DFT results

formula; space group; system; method; remark; result
monoclinic ordered GeSe₀.₅S₀.₅; P2₁/m; hole carriers; PBEsol on HSE06 bands; -; "drift mobility μd at T = 300 K 25 cm² V⁻¹ s⁻¹; weighted mobility μw at 300 K 38 cm² V⁻¹ s⁻¹; D(300 K) 0.65 cm²/s; transport lifetime τtr at 300 K 13 fs; percentage of resistivity due to acoustic-phonon scattering, rounded to the nearest 5 percent 15; transport effective mass at 300 K 0.89 m0"
tetragonal V₄MgO₅; I4/m; transition: Néel; HSE06 fit to orders, Monte Carlo; -; Néel temperature from HSE06 energy mapping 260 K
tetragonal Sr₂Ba₂P₂O; I4/mmm; -1% biaxial strain in the (001) plane; r²SCAN; -; calculated direct gap Eg,dir 0.903 eV
trigonal Cm₂O₂S; P-3m1; -; r2SCAN shifted to the HSE06 gap; -; "direct optical absorption onset E_onset at 1 μm⁻¹ 4.02 eV; calculated E_onset − Eg 0.27 eV; direct optical absorption onset E_onset at 10 μm⁻¹ 4.45 eV; direct optical absorption coefficient α at λ = 589 nm 0.00 per μm; ideal PCE at 0.5 μm absorber thickness (direct transitions only) 0.0 %"
NbZnPt2; P4/mmm; -; BLYP; -; mean density of states in a window of roughly ±0.4 eV centred on EF 0.958 states/eV per atom
La3IrAg2; Cmmm; -; r²SCAN; -; worst-axis ρ0λ 22.4 ×10⁻¹⁶ Ω m²
tetragonal SnPd₁₄Ti; P4/mmm; -; r²SCAN; -; "perceptual lightness L* 85; a* coordinate in CIELAB color space 0.00; CIE 1976 b* coordinate 3; C*ab 3"
orthorhombic MgCaBaAsP; Cmc2₁; As vacancy defect (Vac_{As}); r2SCAN+rVV10 with HSE06 band edges; further charges may be stable; photoluminescence linewidth at 300 K for recombination of a conduction-band electron with the defect in charge state +2 0.29 eV
CaWO₄(112) [I4₁/a] deposited on BaMg₂P₂(0001) [P-3m1], coincidence cell 2; -; -; r2SCAN+rVV10; -; "ideal work of separation 0.706 J/m2; shortest distance across the interface 1.92 Å; interfacial dipole 0.206 eV"
monoclinic Cu₂YO₄(11-1) slab; C2/c; terminated by O over YO; r²SCAN; -; work function 4.61 eV
monoclinic Cu(NH₃)₅F₂·NH₃; P2₁; -; r2SCAN+rVV10 shifted to the HSE06 gap; -; "index of refraction for b-polarized light (589 nm) 1.53; principal refractive index at 589 nm (27° from a) 1.53; principal refractive index at 589 nm (axis inclined 48° to c) 1.54"
tetragonal Pd₄LaSrSi₄; P4/mmm; -; r²SCAN; -; mean atomic volume 18.4 Å³/atom
monoclinic SnZnRbCs; P2₁/m; -; r2SCAN shifted to the HSE06 gap; -; "index of refraction for b-polarized light (589 nm) 3.79; principal refractive index at 589 nm (axis inclined 34° to c) 3.24; principal refractive index at 589 nm (54° from a) 4.49"
trigonal MgBiAtO₆; P312; -; r2SCAN shifted to the HSE06 gap; -; "static index of refraction (electronic only) 2.50; ε∞ 6.25; index of refraction n for 589 nm light 2.39; zero-frequency electronic birefringence Δn(0) 0.029; birefringence value (Δn) at λ = 589 nm 0.246; direct optical absorption onset E_onset at 1 μm⁻¹ 1.22 eV"
orthorhombic ordered Hf₀.₂₅Ti₀.₇₅N; Cmmm; -; r2SCAN+rVV10; -; adhesion energy per unit area on α-Al2O3(0001) calculated with r2SCAN+rVV10 2.07 J/m2
K3LaAc2S6; C2/m; -; r2SCAN+rVV10; -; splitting of the top two valence bands 0.00 eV
tetragonal AuY₂Sb₄; P-4m2; 121Sb Mössbauer effect; r2SCAN+rVV10; -; site-averaged isomer shift δIS (rel. to InSb) -0.45 mm/s
hexagonal Bi₂NaKRb₄; P-6m2; -; HLE17; -; conduction-band effective mass 0.14 m0
triclinic MgCuP₂O₇; P-1; at 300 K; r²SCAN; -; "upper cut-off frequency enclosing 50% of the integrated spectral thermal conductivity κ(ω) for 100 nm grains 95 1/cm; upper cut-off frequency enclosing 90% of the integrated spectral thermal conductivity κ(ω) for 100 nm grains 274 1/cm"
hexagonal Au₁₅Pt; P-6m2; neutral Au vacancy defect (Vac_{Au}) (site 3 of 5), 32-atom cell; r²SCAN; -; mean density of states in a window of roughly ±0.4 eV centred on EF 0.310 states/eV per atom
CeTh4O10; R-3m; -; r²SCAN; -; mean atomic volume 14.4 Å³/atom
orthorhombic Ru₄OsCrHf₆; Immm; -; r²SCAN; -; "mean density of states in a window of roughly ±0.4 eV centred on EF 0.399 states/eV per atom; spin polarization P close to the Fermi level -53.33 %; largest local spin magnetic moment μ_spin 2.128 μ_B"
HgFeHF6; P1; -; HSE06; -; "largest unsigned sphere-projected magnetic moment among iron sites 4.04 μ_B; largest unsigned sphere-projected magnetic moment among fluorine sites 0.12 μ_B"
tetragonal Rb₂CuCl₄·2H₂O; P4₂/mnm; -; r2SCAN+U; -; "4p orbital population per Rb atom (occupied states) 6.0; VBM-referenced center of mass of the occupied Rb 4p partial DOS -8.78 eV; 3d orbital population per Cu atom (occupied states) 9.2; VBM-referenced center of mass of the occupied Cu 3d partial DOS -3.44 eV; 2p orbital population per O atom (occupied states) 5.1; VBM-referenced center of mass of the occupied O 2p partial DOS -4.77 eV"
scheelite-type HfGeO₄; -; -; r²SCAN; doubtful; hole effective mass mh* harmonically averaged over directions 1.439 m0
Cs3NbTeS3; R3m; -; r2SCAN+rVV10 shifted to the HSE06 gap; -; "refractive index at 589 nm (E ⊥ c) 2.22; c-axis refractive index at 589 nm 2.33"
LaCr2P2; I4/mmm; -; r²SCAN; -; "5d orbital population per La atom (occupied states) 2.1; 4f orbital population per La atom (occupied states) 0.2; occupied La 4f band center relative to the Fermi level -1.88 eV; 3d orbital population per Cr atom (occupied states) 5.1; occupied Cr 3d band center relative to the Fermi level -2.29 eV; 3p orbital population per P atom (occupied states) 3.8"
La₂BiO₂(101) [I4/mmm] deposited on PbS(111) [Fm-3m]; -; -; r2SCAN+rVV10; -; shortest distance across the interface 2.69 Å
K2Ag2ZrSe4; C222; -; r2SCAN+rVV10; -; VBM-referenced center of mass of the occupied Se 4p partial DOS -2.22 eV
Ba2TmReO6; Fm-3m; -; r²SCAN; -; D(EF) 0.40 per eV per atom
monoclinic Al₇GaN₈; Cm; -; r²SCAN; -; "band center of the strongest IR absorption 611 1/cm; intensity of the strongest IR band 4301 km/mol; summed IR intensity ΣI_IR 16564 km/mol; max. polar LO freq. 904 1/cm"
Mg2GaSbN4; Pmn21; -; r²SCAN; -; max. polar LO freq. 762 1/cm